DFT results

CuNbMo14 in Cmmm, at 2 GPa; r2SCAN; largest Mo–ligand distance in the first coordination shell 3.192 Å; volumetric change -0.757 %